Simulation summary

At the r2SCAN+rVV10 level, a RuAl(110)/TiO<sub>2</sub>(101) [I4<sub>1</sub>/amd] junction shows a shortest nearest-neighbor distance across the interface of 1.84 Å and an interfacial dipole of -0.358 eV.

At the r2SCAN+rVV10 level, a Co<sub>2</sub>AlSi<sub>2</sub>(01-11)/LiAlSi(100) junction shows a shortest nearest-neighbor distance across the interface of 2.25 Å and an interfacial dipole of -0.01 eV.

At the r2SCAN+rVV10 level, an Au(110)/cubic HfO<sub>2</sub>(110) junction shows a shortest nearest-neighbor distance across the interface of 2.31 Å and an interfacial dipole of 1.06 eV.

At the r2SCAN+rVV10 level, a Mo<sub>2</sub>B(101)/AlGaN<sub>2</sub>(100) [wurtzite (11-20)] junction shows a shortest nearest-neighbor distance across the interface of 1.45 Å and an interfacial dipole of -0.04 eV.

According to r2SCAN+rVV10, a NbSe<sub>2</sub>(0001)/Bi<sub>2</sub>O<sub>3</sub>(010) junction has a shortest nearest-neighbor distance across the interface of 3.00 Å and an interfacial dipole of 0.627 eV.

According to r2SCAN+rVV10, P4/mmm Sr2Nb5O9(001) on F-43m ZnSe(110) has a shortest nearest-neighbor distance across the interface of 1.98 Å and an interfacial dipole of -1.84 eV.

At the r2SCAN+rVV10 level, a LaZn(111)/AlGaN<sub>2</sub>(010) [wurtzite (10-10)] junction shows a shortest nearest-neighbor distance across the interface of 2.29 Å and an interfacial dipole of -1.04 eV.

At the r2SCAN+rVV10 level, a Mo(100)/SiO<sub>2</sub>(001) [P4<sub>1</sub>2<sub>1</sub>2] junction shows a shortest nearest-neighbor distance across the interface of 2.05 Å.

At the r2SCAN+rVV10 level, C2/m NbSb2(001) on P4mm PbTiO3(100) shows a shortest nearest-neighbor distance across the interface of 2.06 Å and an interfacial dipole of 0.24 eV.

At the r2SCAN+rVV10 level, a tetragonal MoO<sub>2</sub>(100)/Ba<sub>4</sub>As<sub>2</sub>O(101) junction shows a shortest nearest-neighbor distance across the interface of 2.60 Å and an interfacial dipole of 3.76 eV.

According to r2SCAN+rVV10, a Cu<sub>3</sub>NbSe<sub>4</sub>(100)/tetragonal BaTiO<sub>3</sub>(100) junction has a shortest nearest-neighbor distance across the interface of 1.82 Å and an interfacial dipole of 1.19 eV.

At the r2SCAN+rVV10 level, a GaSb(100)/AlInAs<sub>2</sub>(001) [zincblende (100)] junction, coincidence cell 4 shows a distance between the closest film and substrate atoms of 2.47 Å.

According to r2SCAN+rVV10, a W<sub>2</sub>C(101)/Cu<sub>3</sub>AsS<sub>4</sub>(010) junction has a shortest nearest-neighbor distance across the interface of 2.06 Å and an interfacial dipole of -0.88 eV.

At the r2SCAN+rVV10 level, a Sb<sub>2</sub>Te(0001)/Bi<sub>2</sub>O<sub>2</sub>Se(103) junction shows a shortest nearest-neighbor distance across the interface of 3.15 Å.

At the r2SCAN+rVV10 level, a HgIn(10-14)/SiC<sub>2</sub>N<sub>4</sub>(111) junction shows a shortest nearest-neighbor distance across the interface of 2.27 Å and an interfacial dipole of -0.206 eV.

According to r2SCAN+rVV10, an YAg(100)/BaSrTi<sub>2</sub>O<sub>6</sub>(110) [perovskite (100)] junction has a shortest nearest-neighbor distance across the interface of 2.33 Å and an interfacial dipole of -0.509 eV.